When cesium lanthanum neptunium sulfide (Cs3La2NpS6) (space group C2/m, monoclinic) is calculated with r2SCAN+rVV10, the nearest neighbours (Np–S) is 2.85 Å, the nearest neighbours (La–S) is 2.91 Å and the nearest neighbours (Cs–S) is 3.50 Å. When Cs2Ag2TiTe4 (space group C222) is calculated with r2SCAN+rVV10, the nearest neighbours (Ti–Te) is 2.64 Å, the nearest neighbours (Ag–Te) is 2.78 Å and the nearest neighbours (Cs–Te) is 3.83 Å. When cesium sodium plutonium oxide (Cs2NaPu3O12) (space group R-3m, rhombohedral) is calculated with r2SCAN+U, the nearest neighbours (Pu–O) is 1.80 Å, the nearest neighbours (Na–O) is 2.32 Å and the nearest neighbours (Cs–O) is 3.36 Å. When BaSr3Pb2 intermetallic (space group Pmc21, orthorhombic) is calculated with DFT-r2SCAN, the nearest neighbours (Sr–Pb) is 3.34 Å and the nearest neighbours (Ba–Pb) is 3.60 Å. When Pt6B (space group Fddd) is calculated with DFT-r2SCAN, the nearest neighbours (Pt–B) is 2.04 Å. When gold tin selenide (AuSn5Se4) (space group I4/mmm, tetragonal) is calculated with r2SCAN+rVV10, the nearest neighbours (Au–Sn) is 2.80 Å and the nearest neighbours (Sn–Se) is 2.90 Å. When YFe2Al9 intermetallic (space group I41/amd, tetragonal) is calculated with DFT-r2SCAN, the nearest neighbours (Fe–Al) is 2.51 Å, the nearest neighbours (Al–Al) is 2.59 Å and the nearest neighbours (Y–Al) is 3.26 Å. When ScCoCu intermetallic (space group Imma, orthorhombic) is calculated with DFT-r2SCAN, the nearest neighbours (Co–Co) is 2.41 Å, the nearest neighbours (Cu–Cu) is 2.43 Å and the nearest neighbours (Sc–Cu) is 2.84 Å.